Simulation summary

vdW-DF3-opt1 run on Ti3Ta2NbCu3Ru3 in Cmm2, #35 finished: cell volume V (24 atoms) = 350.0 Å³
r2SCANh run on KSbTe2 in R-3m, #166 finished: cell volume V (hexagonal axes) = 427.9 Å³, number of atoms in the cell = 12, volume per atom = 35.66 Å³
r2SCAN+D3(BJ) run on Sb2Se2Te in R-3m finished: cell volume V (hexagonal axes) = 431.8 Å³, number of formula units Z = 3
r2SCAN meta-GGA run on samarium cobalt hydride SmCoH6 in R-3m, #166 finished: cell volume V (hexagonal axes, Z = 3) = 185.0 Å³